First-principles data

According to r²SCAN, Sc3PtGa5 [P-62m] has a temperature coefficient of resistance (TCR) at 300 K of 0.37 % per K, a resistivity ρ at T = 77 K of 3.7 μΩ-cm, a resistivity of a 8 nm nanowire along the most favorable of the three axes at 300 K of 36 μΩ-cm, a current-weighted electron mean free path at 300 K of 13 nm, a transport relaxation time τtr (Drude model, 300 K) of 26 fs and an electronic thermal conductivity from the Wiedemann–Franz law at 300 K of 26 W m-1 K-1. At the r²SCAN level, Ba2YRhO6 [Fm-3m] shows a position of the reflectivity dip of 520 nm and a reflectance at the dip of 8 %. According to r²SCAN, Ni2Ga [P6_3/mmc] has a mean atomic volume of 11 A^3/atom. At the HSE06 + spin-orbit coupling level, negative charge carriers (e⁻) in Ba3Hf2O7 [I4/mmm] shows a maximum power factor per unit relaxation time (PF/τ) for Seebeck magnitudes ≥ 100 μV/K at 300 K of 9.9 ×10¹⁰ W/(m K² s). At the PBEsol level, Ba4SnSiTe8 [Pm] (remark: doubtful) shows a relative permittivity εr (electronic contribution, averaged over directions) of 8.531 and a static refractive index n(0) averaged over directions of 2.921. According to r2SCAN with HSE06 band edges, a H interstitial defect (H(i)) in Na5Hf2F13 [C2/m] (in the growth that favours it most) has a midgap formation energy of 1.08 eV. According to PBEsol, with HSE06's band energies, wurtzite AlN [P63mc] has a density-of-states-mass-weighted hole mobility of 120 cm² V⁻¹ s⁻¹ and a basal-plane hole mobility (tetragonal, trigonal or hexagonal crystal) of 28 cm² V⁻¹ s⁻¹. According to r2SCAN+rVV10 with HSE06 band edges, F substituting for S (F(S)) in Pt2SnS6 [C2/m] (site 4i at 0.33 0 0.9) has a (+/0) donor level above the valence band of 0.95 eV, a (+/0) donor level below the conduction band of 0.98 eV, a (0/-) acceptor level above the valence band of 1.75 eV and a (0/-) acceptor level below the conduction band of 0.18 eV. According to r2SCAN+rVV10, the Sr(001)/LaB6(111) (calcium hexaboride type) interface has an interfacial cleavage energy of 1.17 J m-2, a work of adhesion Wad (at most 2γ_metal) of 0.84 J m-2, a Young–Dupré contact angle of 0 ° and an interfacial distance of 2.31 angstrom. At the r²SCAN level, a C–Mg defect pair (C(Si)–Mg(Si)) in low quartz (silicon(IV) oxide) (remark: the host may rearrange around C_Si–Mg_Si(+1); C_Si–Mg_Si can rearrange into a lower defect; the host may rearrange around Mg_Si(+1); a lower state of Mg_Si(+1) may be missing) shows a pair binding energy for C(Si)^0 + Mg(Si)^+ ⇌ (C(Si)-Mg(Si))^+ (energy released on pairing) of 1.66 eV. According to r²SCAN, VW3Cr2 [P4/mmm] has a plasma energy ħω_p of 5.85 eV, a vF,rms of 5.84 ×10⁵ m/s, a ρ·λ of 9.35 ×10⁻¹⁶ Ω m², an ωp,min of 5.67 eV, a largest principal plasma frequency of 5.94 eV and a ρ0λ along the best axis of 9.32 ×10⁻¹⁶ Ω m². According to r2SCAN+rVV10, Sb5Se8 [F-43m] has a 5s-projected electron count per Sb site in the occupied bands of 1.9, an EF-referenced center of mass of the occupied Sb 5s partial DOS of -8.96 eV, a 5p-projected electron count per Sb site in the occupied bands of 2.5, a 4p-projected electron count per Se site in the occupied bands of 4.5 and an EF-referenced center of mass of the occupied Se 4p partial DOS of -3.07 eV.